{"formula": "CaYPd₆", "sg": "P4/mmm, no. 123", "xc": "DFT (r2SCAN)", "imaginary part of the interband dielectric function at 0.5 eV": 7.4, "imaginary part of the interband dielectric function at 0.75 eV": 3.5, "imaginary part of the interband dielectric function at 1 eV": 5.7, "imaginary part of the interband dielectric function at 1.25 eV": 20, "imaginary part of the interband dielectric function at 1.5 eV": 21, "imaginary part of the interband dielectric function at 2 eV": 13}
{"formula": "ordered Mg₀.₅Zn₀.₅SO₄", "sg": "P2₁/c, no. 14", "case": "p-type transport", "xc": "HSE06 + SOC", "maximum PF/τ at 300 K [×10¹⁰ W/(m K² s)]": 26, "maximum PF/τ at 600 K [×10¹⁰ W/(m K² s)]": 32, "maximum PF/τ at 900 K [×10¹⁰ W/(m K² s)]": 30}